First-principles data

Crystal & Space group & Method & Remark & Result \\
\hline
cubic CoNi$_{2}$Sn & F$\bar{4}$3m & DFT (r2SCAN) & doubtful & cell volume (Z = 4) 207.2 Å³; volume per atom 12.95 Å³ \\
HfO2 & P-3m1 & DFT (LDA) & - & unit cell volume 40.23 Å³; number of atoms in the cell 3; volume per atom 13.41 Å³ \\
tetragonal BiCu$_{3}$Se$_{4}$ & I$\bar{4}$2m & hybrid DFT (HSE06) & - & cell volume 377.0 Å³; number of formula units Z 2 \\
rhombohedral F$_{6}$MoZn & R$\bar{3}$ & r2SCAN+rVV10 & - & conventional cell volume (hexagonal axes) 300.4 Å³; number of atoms in the cell 24 \\
trigonal Bi$_{2}$N$_{2}$O$_{2}$Si & P$\bar{3}$m1 & DFT (r2SCAN) & - & volume of the unit cell 118.9 Å³; number of atoms in the cell 7 \\
hexagonal Sb$_{3}$ZnZr$_{5}$ & P6$_{3}$/mcm & DFT (r2SCAN) & - & cell volume V 377.6 Å³; number of formula units Z 2 \\
monoclinic C$_{14}$H$_{8}$N$_{6}$Ni$_{2}$ & C2/c & r2SCAN+rVV10 & - & unit cell volume (Z = 4) 1255 Å³ \\
K2ZnZrS4 & P2/m & DFT (r2SCAN) & - & volume of the conventional unit cell (8 atoms) 182.7 Å³ \\